Calculated properties

| Crystal | Space group | Theory | Result | measured |
|---|---|---|---|---|
| ordered Sr0.5Ca0.5IrSi | P4mm, No. 99 | HSE06 hybrid DFT | DOS near E_F (about ±0.4 eV) 0.390 states/eV per atom | - |
| cubic CdF2 | - | r2SCAN+rVV10 | a 5.365 Å | a = 5.39 Å (cF12) |